Calculated properties

| Crystal | Symmetry | Case | Theory | Remark | Result |
|---|---|---|---|---|---|
| Al6Am4O12Te | #217 | - | r2SCAN | - | Bader partial charge averaged over Al sites 2.57 e; Bader partial charge averaged over Am sites 1.54 e; Bader partial charge averaged over O sites -1.68 e; Bader partial charge averaged over Te sites -1.36 e |
| ScRh2Ir | #65 | - | r2SCAN | - | elastic tensor component C11 418 GPa; elastic tensor component C12 195 GPa; elastic tensor component C13 101 GPa; elastic tensor component C22 344 GPa; elastic tensor component C23 173 GPa; elastic tensor component C33 366 GPa |
| TiMnCo4 | F-43m | - | LDA | doubtful: it includes the strain energy of another functional's geometry | formation energy from the elements -0.08 eV per atom |
| P-3m1 Ge2Sb2Te5(0001) on P42/nmc ZrO2(101) | - | - | r2SCAN+rVV10 with HSE06 band edges | - | valence-band offset (Ge2Sb2Te5 minus ZrO2) 3.55 eV; conduction-band offset (Ge2Sb2Te5 minus ZrO2) -1.81 eV |
| Fr2ZnTiS4 | #70 | - | r2SCAN+rVV10 | - | ΔE_hull 0.0 meV atom⁻¹; calculated density 4.52 g/cc; ΔEf with SOC -1.460 eV per atom |
| ScTiNi2 | #123 | (110) surface, 8.5 Å thick layer | r2SCAN | - | mean nearest-neighbour (NN) spacing 2.467 Å; vertical distance between the film's topmost and bottommost nuclei 6.699 Å; closest atom–atom distance 2.379 Å |
| AgAuTeSe3 | P21/m | O on Se's site, site 4f at 0.06 0.01 0.29, in the growth that favours it most | r2SCAN+rVV10 with HSE06 band edges | - | defect formation energy at mid-gap 1.68 eV |
| Ba4Au2AsP | #10 | - | HSE06 | - | calculated electronic band gap 1.05 eV |
| C7H9N3O | #14 | - | r2SCAN+rVV10 | - | electron mass parallel to the b-axis 1.5 m_e; electron effective mass me* at 29° to [101] 2.5 m_e; electron effective mass me* at 9° to [10−1] 7.0 m_e |
| Ru2HfAl | #123 | - | r2SCAN | - | ruthenium 4d occupation number per atom 7.5; band center ε_4d − EF of occupied Ru states -2.15 eV; hafnium 5d occupation number per atom 2.9; band center ε_5d − EF of occupied Hf states -2.86 eV; aluminum 3p occupation number per atom 2.1; band center ε_3p − EF of occupied Al states -3.11 eV |
| KAg5Cl8 | #2 | - | r2SCAN+rVV10 | - | calculated minimum vertical gap between the valence and conduction bands 0.18 eV |
| ordered Ga0.5Al0.5N | #156 | C atom occupying a N lattice site (CN), 1b site (1/3, 2/3, 0.87), under the growth conditions most favorable for the defect | r2SCAN with HSE06 band edges | - | formation energy (charge +3, Fermi level at VBM) 2.78 eV; formation energy (charge 0, Fermi level at VBM) 2.91 eV; formation energy (charge -1, Fermi level at VBM) 4.33 eV |
| CaPdSn3 | #107 | - | r2SCAN | - | electric field gradient Vzz at Ca 1.03 ×10²¹ V/m²; quadrupole asymmetry parameter for calcium 0.00; Ca NQCC (absolute value) 1.01 MHz; position of the highest-frequency peak in the calcium NQR spectrum 0.217 MHz; electric field gradient Vzz at Pd -3.23 ×10²¹ V/m²; quadrupole asymmetry parameter for palladium 0.00 |
| film of Ta (100) [Im-3m] on CaWO4 (001) [I4_1/a] | - | - | r2SCAN+rVV10 with HSE06 band edges | this method failed a lab check: a barrier's change between two metals on one substrate | n-type barrier height 0.376 eV; p-type barrier height 5.20 eV |
| Zr3Ni7As4 | C2/m | - | r2SCAN | - | calculated electronic band gap 0.00 eV |
| VRuAs | F-43m | Sn on As's site, in the growth that favours it most | r2SCAN with HSE06 band edges | - | formation energy (charge 0, Fermi level at VBM) 1.57 eV; formation energy (charge -1, Fermi level at VBM) 1.58 eV |